Calculated properties

r2SCAN gives Ba4Cu3In [Pmm2] an elastic tensor component C11 of 26.5 GPa, an elastic tensor component C12 of 23.3 GPa, an elastic tensor component C13 of 21.2 GPa, an elastic tensor component C22 of 31.4 GPa, an elastic tensor component C23 of 20.0 GPa and an elastic tensor component C33 of 18.7 GPa.